1. HgGaSe2 (I-42m): MACE-MPA-0 (machine-learned potential) unit-cell volume 430.7 Å³, number of formula units Z 4
2. rock-salt SnP: DFT (r2SCAN) unit-cell volume 171.0 Å³, number of atoms in the cell 8
3. Ag5ScAs (P4/mmm, #123): DFT (LDA) unit-cell volume (7 atoms) 127.3 Å³, volume per atom 18.18 Å³
4. NiTa4Si (P4/mcc, #124): DFT (r2SCAN) unit-cell volume (Z = 2) 189.1 Å³
5. VNbN2 (Ama2, #40): DFT-PBEsol unit-cell volume 302.1 Å³, number of formula units Z 8
6. triclinic V2Sr2O7: PBE0 unit-cell volume 650.8 Å³, number of atoms in the cell 44
7. PbBa3N (Pm-3m, #221): DFT (r2SCAN) unit-cell volume 171.7 Å³, number of atoms in the cell 5
8. VHf3N4 (P-6m2, #187): DFT-PBEsol unit-cell volume 85.51 Å³, number of atoms in the cell 8, volume per atom 10.69 Å³
9. V2CrKO7 (P2/c, #13): PBE+U unit-cell volume (Z = 2) 281.8 Å³, volume per atom 12.81 Å³
10. cubic AlSb: DFT-PBE unit-cell volume (Z = 4) 240.8 Å³
11. Sn2ZrBa3O9 (P4/mmm, #123): DFT-PBEsol unit-cell volume 215.0 Å³, number of formula units Z 1
12. PtZrSnSe6 (P312): r2SCAN+rVV10 unit-cell volume (9 atoms) 229.9 Å³
13. BiSnGa (Cm, #8): HSE12s (remark: doubtful: the k-mesh, or the interpolation on it, may be too coarse) unit-cell volume (6 atoms) 154.3 Å³
14. GeIBr (Pmmn): optB86b-vdW unit-cell volume (6 atoms) 198.7 Å³
15. CsDyMo2O8 (P2/c): DFT (r2SCAN) unit-cell volume (24 atoms) 387.1 Å³
16. TaNbC (P31m): DFT (r2SCAN) unit-cell volume 125.4 Å³, number of atoms in the cell 9